{"formula": "HfRhSi", "sg": "Pnma", "xc": "GAM", "density of states within about 0.4 eV of the Fermi level [states/eV per atom]": 0.639}
{"formula": "Zn2La6Ca", "sg": "#12", "xc": "r²SCAN", "formation energy [eV per atom]": -0.15}